Simulation summary

Q: What does r²SCAN+rVV10 give for FrReBr6 [C2/c]?
A: The magnetisation is 0.092 T and the spin polarisation at Fermi level is 100 %.

Task: estimate the r²SCAN+U result for Bi2MgCrO6 [P-1, triclinic].
Answer: magnetisation 0.20 T and spin polarisation at Fermi level 100 %

Task: estimate the r²SCAN+U+rVV10 result for TlAgMoCl6 [P2_1, monoclinic].
Answer: magnetisation 0.10 T

Task: estimate the r²SCAN result for K2NaIrO4 [I-4, tetragonal].
Answer: magnetisation 0.17 T

Q: What does r²SCAN give for La3Co2Ge7 [Cmmm]?
A: The magnetisation is 0.056 T and the spin polarisation at Fermi level is -18 %.

Q: What does r²SCAN give for TiFeCo4 [F-43m, cubic]?
A: The magnetisation is 1.38 T and the spin polarisation at Fermi level is -35 %.

Task: estimate the r²SCAN+U result for Cu3Ni4ZrO12 [Im-3, cubic].
Answer: magnetisation 0.32 T and spin polarisation at Fermi level 100 %

Task: estimate the r²SCAN result for WNi6Pt5 [Immm, orthorhombic].
Answer: magnetisation 0.22 T and spin polarisation at Fermi level -39 %

Task: estimate the r²SCAN result for Ca4MnNb3N8 [R-3m, rhombohedral].
Answer: magnetisation 0.27 T and spin polarisation at Fermi level 43 %

Q: What does r²SCAN give for MnFe5 [Cmmm, orthorhombic]?
A: The magnetisation is 2.69 T and the spin polarisation at Fermi level is -65 %.

Q: What does r²SCAN give for Y2PtSi2 [C2/m, monoclinic]?
A: The magnetisation is 0.058 T and the spin polarisation at Fermi level is 49 %.

Q: What does r²SCAN+rVV10 give for SrPu2Se4 [Cmcm, orthorhombic]?
A: The magnetisation is 0.29 T.

Task: estimate the r²SCAN+U+rVV10 result for HgVCl3 [P-1, triclinic].
Answer: magnetisation 0.21 T and spin polarisation at Fermi level 90 %

Task: estimate the r²SCAN+U result for Rb3CeF6 [Fm-3m, cubic].
Answer: magnetisation 0.049 T

Task: estimate the r²SCAN result for NbFe2Ni [P4/mmm, tetragonal].
Answer: magnetisation 0.66 T and spin polarisation at Fermi level -90 %

Task: estimate the r²SCAN+rVV10 result for MnPdTe4 [P2/m, monoclinic].
Answer: magnetisation 0.26 T and spin polarisation at Fermi level 50 %

Task: estimate the r²SCAN result for FeAuO [Cm, monoclinic].
Answer: magnetisation 0.53 T and spin polarisation at Fermi level -12 %

Q: What does r²SCAN give for V6CrFe2 [P-3m1]?
A: The magnetisation is 0.13 T and the spin polarisation at Fermi level is 13 %.

Q: What does r²SCAN+rVV10 give for SnNbCl6 [C2/m, monoclinic]?
A: The magnetisation is 0.054 T.

Q: What does r²SCAN give for AmS2 [P2_1/c, monoclinic]?
A: The magnetisation is 1.09 T and the spin polarisation at Fermi level is 98 %.

Task: estimate the r²SCAN result for BaNiCrS3 [Cmcm, orthorhombic].
Answer: magnetisation 0.19 T and spin polarisation at Fermi level 100 %

Task: estimate the r²SCAN+rVV10 result for C22H38F6MnN8O4P [P-1, triclinic].
Answer: magnetisation 0.067 T

Task: estimate the r²SCAN result for Sc5ZrSn3 [P63/mcm].
Answer: magnetisation 0.23 T and spin polarisation at Fermi level 15 %

Task: estimate the r²SCAN result for GdThPd2 [Amm2, orthorhombic].
Answer: magnetisation 0.92 T and spin polarisation at Fermi level 4 %